Simulation summary

Formula; Symmetry; System; Functional; Remark; Highest power factor over relaxation time (300 K) [×10¹⁰ W/(m K² s)]; Highest power factor over relaxation time (600 K) [×10¹⁰ W/(m K² s)]; Highest power factor over relaxation time (900 K) [×10¹⁰ W/(m K² s)]
wurtz-kesterite Ag₂CdSnS₄; -; electron transport; r²SCAN with spin–orbit coupling; -; 1.5; 4.0; 7.2
Ba2NF; R-3m; electrons; r²SCAN with spin–orbit coupling; The undoped crystal's own electrons and holes change the coefficient by 10 μV/K or more up to 10¹⁸ per cm³ at 900 K, and the second set's often at heavier doping and lower temperature too. Those values hang on the gap, and on giving electrons and holes the same relaxation time. r2SCAN usually makes a gap too narrow. HSE06 gives these bands a gap of 1.89 eV; 11; 31; 56